{"formula": "orthorhombic GeAs₂", "sg": "Pbam", "xc": "HSE06", "computed Eg (1L) [eV]": 1.87}